DFT results

| formula | space group | method | remark | result |
|---|---|---|---|---|
| LaCo2SbAs | Fmm2 | HSE12s | doubtful: it relaxed to a cell whose proportions differ from the given one's by over 8% | unit cell volume (Z = 4) 424.5 Å³ |
| Cs4Au2SbP | Amm2 | r²SCAN | - | unit cell volume 624.6 Å³; number of formula units Z 2; volume per atom 39.04 Å³ |
| La2Ni3Zn5 | P-4m2 | r²SCAN | - | unit cell volume 176.0 Å³; number of atoms in the cell 10; volume per atom 17.60 Å³ |
| Cu2HfTe3 | C2/m | MACE-MPA-0 (machine-learned potential) | - | unit cell volume 612.8 Å³; number of atoms in the cell 24 |
| La2LuSn | P4/mmm | r²SCAN | - | unit cell volume 120.0 Å³; number of atoms in the cell 4 |
| DyCu2Si2 | I4/mmm | r²SCAN | - | unit cell volume (Z = 2) 154.8 Å³ |
| Y5Mo2S12 | C2/m | PBEsol | - | unit cell volume 834.8 Å³; number of formula units Z 2 |
| Al5AsSb4 | I-4 | SevenNet-0+D3(BJ) (machine-learned potential) | - | unit cell volume 552.8 Å³; number of formula units Z 2 |
| NaFeSe2 | Fdd2 | r²SCAN+rVV10 | - | unit cell volume (Z = 8) 782.1 Å³ |
| Li2RuIn | F-43m | HSE12 | - | unit cell volume 242.6 Å³; number of atoms in the cell 16 |
| Ni4Mn3Cu | Fmm2 | PET-OMat-S (machine-learned potential) | - | unit cell volume (32 atoms) 378.8 Å³; volume per atom 11.84 Å³ |
| ZrVSiGe | Pmm2 | MACE-MPA-0 (machine-learned potential) | doubtful: it relaxed to a cell whose proportions differ from the given one's by over 8% | unit cell volume (4 atoms) 67.35 Å³; volume per atom 16.84 Å³ |
| Al8NAs4Sb3 | P3m1 | LDA | - | unit cell volume (16 atoms) 365.3 Å³ |
| Cd2Ir2O7 | Fd-3m | r²SCAN+rVV10 | - | unit cell volume 1027 Å³; number of atoms in the cell 88; volume per atom 11.67 Å³ |
| ScCr2B6 | Immm | r²SCAN | - | unit cell volume 157.9 Å³; number of formula units Z 2 |
| SrLaGaO4 | I4mm | PET-OMAD-S+D3(BJ) (machine-learned potential) | - | unit cell volume 182.4 Å³; number of formula units Z 2; volume per atom 13.03 Å³ |